DFT results

[DFT-PBEsol] Ca₅PdCd₄ in P4/mmm (remark: doubtful: the k-mesh, or the interpolation on it, may be too coarse): N(E) within ~0.2 eV of EF = 0.684 states/eV per atom
[hybrid DFT (HSE06)] SnSi4C in Imm2: N(E) within ~0.2 eV of EF = 0.048 states/eV per atom
[DFT-PBEsol] SrPdIrGe₂ in I4̄m2: N(E) within ~0.2 eV of EF = 0.575 states/eV per atom, Voigt–Reuss–Hill shear modulus = 36.08 GPa, Young's modulus (Voigt–Reuss–Hill average) = 95.36 GPa, elastic stiffness constant C11 = 147.6 GPa, elastic stiffness constant C12 = 39.80 GPa, elastic stiffness constant C13 = 76.74 GPa
[PBEsol+SOC] YLaAl₄ in F4̄3m: N(E) within ~0.2 eV of EF = 0.703 states/eV per atom
[N12] NbCu₂(112̄0) in P6/mmm, 10.6 Å film: N(E) within ~0.2 eV of EF = 0.766 states/eV per atom
[r2SCAN+SOC] C14 Laves phase CaCd₂(101̄0), 15.4 Å film: N(E) within ~0.2 eV of EF = 0.509 states/eV per atom
[DFT-PBEsol] Pd₂Ge in P4/nmm, +1.2% biaxial strain in the (001) plane: N(E) within ~0.2 eV of EF = 0.193 states/eV per atom, elastic strain energy = 3.222 meV atom⁻¹, mean in-plane normal stress in the tension-positive convention = 2.835 GPa
[PBEsol+SOC] MnPtGe(112̄0) in P6̄m2, 4.2 Å film: N(E) within ~0.2 eV of EF = 0.678 states/eV per atom, highest spin magnetic moment among all atomic sites = 3.697 μB, highest atom-resolved orbital moment mL in absolute value = 0.033 μB
[LAK] antiperovskite Sc3InN in Pm-3m, +2.4% biaxial strain in the (111) plane: N(E) within ~0.2 eV of EF = 0.511 states/eV per atom
[rev-vdW-DF2] TiMn₂Se₆ in P3̄m1, at 2 GPa: N(E) within ~0.2 eV of EF = 0.506 states/eV per atom, spin polarization near the Fermi level = -31.03 %, highest spin magnetic moment among all atomic sites = 2.725 μB
[DFT-PBEsol] MnNi6 in R-3m: N(E) within ~0.2 eV of EF = 1.683 states/eV per atom, spin polarization near the Fermi level = -48.99 %, highest spin magnetic moment among all atomic sites = 0.617 μB
[DFT-PBEsol] LaCuGa₃ in I4mm, -1% uniaxial strain along [110]: N(E) within ~0.2 eV of EF = 0.293 states/eV per atom, elastic strain energy = 0.888 meV atom⁻¹